| crystal | symmetry | theory | energy of formation [eV/atom] | measured |
|---|---|---|---|---|
| titanium aluminide (TiAl) | Pmma | optB88-vdW | -0.4 | TiAl (P4/mmm): formation enthalpy = -75 kJ/mol (298 K) |
| CeB4O6(OH)2Cl | Cc | r2SCAN+U | -2.6 | - |